| Compound | Space group | System | experimental value | Method | Result |
|---|---|---|---|---|---|
| CdHg4Te5 | I-4 | - | - | DFT-PBEsol | elastic stiffness coefficient c44 20.60 GPa; Poisson's ratio (Voigt–Reuss–Hill average) 0.348; vL (polycrystal) 2.853 km/s; transverse wave speed cT in a polycrystalline solid 1.377 km/s; elastic-constant Debye temperature TD 141.5 K |
| Rb4SrCd3F12 | Im-3m | - | - | DFT-r2SCAN | first-neighbor distance r(Cd–F) 2.16 Å; first-neighbor distance r(Sr–F) 2.33 Å; first-neighbor distance r(Rb–F) 3.18 Å |
| ilmenite-type magnesium metatitanate | - | - | band gap = 3.7 eV (geikielite) | DD-r2SCANH | calculated band-gap energy 5.95 eV |
| TiW7 | Im-3m | (110) surface, ending in 4 W over TiW3 | - | DFT-r2SCAN | vacuum work function 4.84 eV |
| cubic IrP3(110) on top of cubic Si(100), lattice match 3 | - | - | - | r2SCAN+rVV10 with HSE06 band edges | valence band offset of the film with respect to the substrate 0.706 eV; conduction band offset of the film with respect to the substrate 0.285 eV |
| GaSe0.25Te0.75 | P63/mmc | random-alloy phase | - | r2SCAN+rVV10 | avg. NN spacing (Ga–Te) 2.66 Å; avg. NN spacing (Ga–Se) 2.49 Å |
| TiSe (titanium monoselenide) | Pnma | - | - | DFT-r2SCAN | number of electrons in occupied 3d states per Ti atom 3.0; centre of gravity of the occupied Ti 3d states with respect to the Fermi energy -2.06 eV; number of electrons in occupied 4p states per Se atom 4.6; centre of gravity of the occupied Se 4p states with respect to the Fermi energy -4.77 eV |
| La3MgBi5 | P63/mcm | - | - | r2SCAN+rVV10 | Re εr at 633 nm wavelength 7.1; absorptive part ε2 of the complex permittivity for 633 nm light 19 |